crystal, symmetry, method, result, expt.
tetragonal VO2, "I4/mmm, no. 139", r2SCAN+U, crystal density 2.47 g/cm^3, VO2 (P21/c): density = 4.65 g/cm³
Na3PtSb, P213, r²SCAN, crystal density 5.82 g/cm^3; formation energy with respect to competing phases 178 meV/atom; E_coh per atom 2.66 eV/atom; electronic density of states at the Fermi level N(EF) 0.19 per eV per atom, -
orthorhombic Cs2HgCl4, "Ama2, no. 40", r²SCAN, crystal density 3.76 g/cm^3; formation energy with respect to competing phases 27 meV/atom; E_coh per atom 2.66 eV/atom, -
orthorhombic Sr2PdH4, "Pnma, no. 62", r²SCAN, crystal density 4.68 g/cm^3; formation energy with respect to competing phases 1 meV/atom, -
monoclinic BaSnS2, "P21/c, no. 14", r²SCAN, crystal density 4.48 g/cm^3; formation energy with respect to competing phases -19 meV/atom; E_coh per atom 4.31 eV/atom, "density = 4.6298 g/cm³ (monoclinic, from X-ray cell)"
hexagonal Li3PO4, "P63mc, no. 186", r²SCAN, crystal density 2.51 g/cm^3; E_coh per atom 5.01 eV/atom, Li3PO4 (orthorhombic): density = 2.46 g/cm³ (298 K)
hexagonal GdCo3B2, "P6/mmm, no. 191", r²SCAN, crystal density 9.09 g/cm^3; formation energy with respect to competing phases 37 meV/atom; E_coh per atom 5.46 eV/atom; electronic density of states at the Fermi level N(EF) 0.35 per eV per atom, -
hexagonal NaLiTe, "P63/mmc, no. 194", r2SCAN+rVV10, crystal density 3.59 g/cm^3; E_coh per atom 2.87 eV/atom, -
Hf2SnN MAX phase, -, r²SCAN, crystal density 12.24 g/cm^3; formation energy with respect to competing phases 66 meV/atom; E_coh per atom 6.32 eV/atom; electronic density of states at the Fermi level N(EF) 0.39 per eV per atom, -
orthorhombic NaAlS2, "Pna21, no. 33", r²SCAN, crystal density 2.07 g/cm^3; formation energy with respect to competing phases 7 meV/atom; E_coh per atom 4.06 eV/atom, -
cubic CsBaLaWO6, "F-43m, no. 216", r²SCAN, crystal density 7.00 g/cm^3; formation energy with respect to competing phases 65 meV/atom; E_coh per atom 6.03 eV/atom, -
CsIn(CO3)2, R-3c, r²SCAN, crystal density 4.02 g/cm^3; E_coh per atom 5.27 eV/atom, -
rhombohedral HgB2S4, "R-3, no. 148", r2SCAN+rVV10, crystal density 3.45 g/cm^3; formation energy with respect to competing phases 3 meV/atom; E_coh per atom 4.07 eV/atom, -
orthorhombic Li2FeCl4, "Cmmm, no. 65", r2SCAN+rVV10, crystal density 2.70 g/cm^3; E_coh per atom 3.62 eV/atom, -
trigonal K3BaMgSn, "P3m1, no. 156", r²SCAN, crystal density 1.88 g/cm^3; formation energy with respect to competing phases 67 meV/atom; E_coh per atom 1.88 eV/atom; electronic density of states at the Fermi level N(EF) 0.38 per eV per atom, -
tetragonal NaPb4S5, "I4/m, no. 87", GGA-PBEsol, crystal density 6.87 g/cm^3; electronic density of states at the Fermi level N(EF) 0.36 per eV per atom, -
orthorhombic GaOBr, "Pmmn, no. 59", r²SCAN, crystal density 5.03 g/cm^3; formation energy with respect to competing phases 75 meV/atom; E_coh per atom 3.85 eV/atom, -
cubic Sc4RhPt6Ga6, "Im-3m, no. 229", r²SCAN, crystal density 11.20 g/cm^3; formation energy with respect to competing phases 12 meV/atom; E_coh per atom 5.34 eV/atom; electronic density of states at the Fermi level N(EF) 0.47 per eV per atom, -
monoclinic LiOH·H2O, "Pm, no. 6", r2SCAN+D4, crystal density 1.56 g/cm^3; formation energy with respect to competing phases 20 meV/atom, LiOH(H2O) (C2/m): density = 1.51 g/cm³ (293 K)
monoclinic Ca2MnSbO6, "P21/c, no. 14", r²SCAN, crystal density 5.00 g/cm^3; formation energy with respect to competing phases 6 meV/atom; E_coh per atom 5.19 eV/atom, -
monoclinic Cs3GeF5, "Pm, no. 6", r²SCAN, crystal density 4.29 g/cm^3; E_coh per atom 3.85 eV/atom, -
rhombohedral Y2Fe2Co15, "R-3m, no. 166", r²SCAN, crystal density 8.07 g/cm^3; formation energy with respect to competing phases 18 meV/atom; E_coh per atom 4.75 eV/atom; electronic density of states at the Fermi level N(EF) 0.66 per eV per atom, -
Mg2MnH6, I4/mmm, r²SCAN, crystal density 2.68 g/cm^3; formation energy with respect to competing phases 34 meV/atom; E_coh per atom 2.50 eV/atom; electronic density of states at the Fermi level N(EF) 0.23 per eV per atom, -
cubic La3Cu3Sb4, "I-43d, no. 220", r²SCAN, crystal density 7.52 g/cm^3; formation energy with respect to competing phases -5 meV/atom; E_coh per atom 4.32 eV/atom, -